DFT results

FrRbAg2Te2 [P-3m1] was studied in HSE (remark: without LO-TO splitting), where its highest zone-center phonon equals 127 cm⁻¹. Within r²SCAN, Ta<sub>2</sub>Co<sub>3</sub>Rh<sub>3</sub> [Pmmm] is found to have a site moments (Ta) of -0.25 μB. Ti<sub>5</sub>N<sub>4</sub> [I4/m] was studied in MACE-MPA-0 (machine-learned potential), where its lowest optical phonon at the zone centre (negative if imaginary) equals 186.2 cm⁻¹. BaSc<sub>2</sub>(SeO<sub>3</sub>)<sub>4</sub> [P-1] was studied in r²SCAN, where its r2SCAN gap without the coupling equals 4.53 eV. Within r²SCAN, PaCo<sub>5</sub>P<sub>2</sub> [Immm] is found to have a magnetic moment of 0.11 μB per atom. Within r²SCAN, Na<sub>2</sub>SrGeS<sub>4</sub> [R3c] is found to have a gap slope with pressure of 40.6 meV/GPa, a calculated gap slope with log volume of -1.31 eV, a calculated least direct gap slope with log volume of -1.31 eV and a hydrostatic bulk modulus of 32.2 GPa. Within r²SCAN, Ta<sub>4</sub>AlC<sub>3</sub> MAX phase is found to have a mean linear thermal expansion (100 K) of 3.1 ppm/K, a mean linear thermal expansion (200 K) of 4.7 ppm/K, a mean linear thermal expansion (300 K) of 5.6 ppm/K, a mean linear thermal expansion (400 K) of 6.1 ppm/K, a mean linear thermal expansion (500 K) of 6.4 ppm/K and a mean linear thermal expansion (700 K) of 6.6 ppm/K. In the lab, it shows a linear thermal expansion coefficient of 8.2 10⁻⁶/K (413 MAX phase, polycrystal, dilatometry). Within r²SCAN, V6MnGe [Pm-3] is found to have a colour CIELAB (L*) of 83, a colour CIELAB (a*) of -1, a colour CIELAB (b*) of 5 and a colour CIELAB (C*) of 5.